* Lu4GeAs3 in #221: r²SCAN magnetic moment per formula unit 0.00 μB
* Th3RuTe2 in Cmcm: r2SCAN+rVV10 magnetic moment 0.23 μB per formula unit
* CuBS2 in P41212: r²SCAN total magnetic moment 0.00 μB per formula unit
* AgTlVF6 in F-43m: DFT-LDA (remark: another spin order may be lower) magnetic moment per formula unit 1.00 μB
* MgTaCo4Ga2 in #123: LAK (remark: another spin order may be lower) total magnetic moment 1.95 μB per formula unit
* HfTiRe in #74: r²SCAN total magnetic moment 0.00 μB per formula unit
* Ru2Co3Ag in #123: MS2 (remark: another spin order may be lower) magnetic moment 5.56 μB/formula unit
* Y3MoO7 in #20: r2SCAN+U (remark: the magnetic order is undecided) total spin moment 1.00 μB per formula unit
* KFe(CN)2 in #12: r²SCAN magnetic moment 0.00 μB per formula unit
* Ni2P in P-62m: r²SCAN total magnetic moment 0.00 μB per formula unit
* FeCo2Pt in #12: SCAN (remark: another spin order may be lower) magnetic moment per formula unit 7.28 μB
* ZrIrSb in F-43m: r²SCAN total magnetization per formula unit 0.00 Bohr magnetons
* PaV3O6 in #146: r2SCAN+U total magnetic moment 2.0 μB per formula unit
* MnNiIr2 in #119: r²SCAN net magnetic moment 0.00 μB per formula unit
* MnVP2 in P-3m1: GGA-PBE (remark: other calculations of this phase find no net moment) magnetic moment 1.59 μB/formula unit
* In4AlAs5 in #5: HSE total magnetization per formula unit 0.00 Bohr magnetons
* TaRhCoZn in F-43m: HSE (remark: other calculations of this phase find no net moment) magnetic moment per formula unit 1.0 μB
* Y2NiAlO6 in #14: r2SCAN+U total spin moment per formula unit 1.0 μB
* CaIn2Se4 in #166: r2SCAN+rVV10 magnetic moment 0.00 μB/formula unit
* Ag2CdSnSe4 in #10: r²SCAN total magnetic moment 0.00 μB per formula unit
* BaSr2Mg2Cu2P4 in #164: HSE total magnetic moment 0.00 μB per formula unit
* Mn6CdGaC2 in #123: WC (remark: another spin order may be lower) magnetic moment 12.38 μB/formula unit
* Y5Co5Ga in #63: r2SCAN+rVV10 magnetic moment 0.00 μB per formula unit
* Zn18InZr20N40 in P1: r²SCAN magnetic moment 0.00 μB/formula unit
* TlLuF6 in #187: r2SCAN+rVV10 total spin moment 0.00 μB per formula unit
* LiMg2ReN4 in #31: GGA-PBE total magnetic moment 0.00 μB per formula unit
* WPt7 in #225: r²SCAN net moment per formula unit 0.00 μB
* Nb2W2O11 in #12: r2SCAN+rVV10 magnetic moment 0.00 μB/formula unit
* TaVO4 in #65: rSCAN (remark: not the ground state) net magnetic moment 0.00 μB/formula unit
* Ba3BiAs in #161: r²SCAN total spin moment 0.00 μB/formula unit
* KWO3 in #194: r²SCAN total spin moment 0.00 μB per formula unit
* NbRh3 in #194: r²SCAN net magnetic moment 0.00 μB per formula unit